According to r2SCAN+rVV10, CsInUTe3 (cesium indium uranium telluride) [#11] has a μ0M of 0.12 T and a Fermi-level spin polarization of 71 %.
At the DFT (r2SCAN) level, Zr4FePt [P4/mcc] shows a μ0M of 0.16 T and a Fermi-level spin polarization of -31 %.
According to r2SCAN+U+rVV10, KNiRhBr6 [P312] has a μ0M of 0.088 T.
According to DFT (r2SCAN), ThPu2O6 (thorium plutonium oxide) [#164] has a μ0M of 0.76 T.
According to r2SCAN+rVV10, Sr6PtN (strontium platinum nitride) [#12] has a μ0M of 0.020 T and a Fermi-level spin polarization of 22 %.
According to r2SCAN+rVV10, the Ba-Sr-Ga compound BaSrGa [#107] has a μ0M of 0.023 T and a Fermi-level spin polarization of 33 %.
According to r2SCAN+U+rVV10, C8H18Cl3FeN2O6 [#5] has a μ0M of 0.16 T.
At the DFT (r2SCAN) level, YScGe (yttrium scandium germanide) [#189] shows a μ0M of 0.33 T and a Fermi-level spin polarization of 82 %.
According to DFT (r2SCAN), the Y-Fe-Au compound Y5Fe2Au [#140] has a μ0M of 0.12 T and a Fermi-level spin polarization of -29 %.
According to DFT (r2SCAN), Y6CoAl2 [Imm2] has a μ0M of 0.15 T and a Fermi-level spin polarization of 93 %.
At the DFT (r2SCAN) level, K3YbV2O8 (potassium ytterbium vanadium oxide) [#164] shows a μ0M of 0.052 T.
At the DFT (r2SCAN) level, K3Hg2PtO6 (potassium mercury platinum oxide) [#12] shows a μ0M of 0.065 T and a Fermi-level spin polarization of -98 %.